Calculated properties

With r2SCAN+rVV10, we obtain for a (100) slab of aurous iodide (space group P42/ncm) (a half-occupied layer of Au termination above I, from the bulk band edges) a surface ionization energy of 5.41 eV.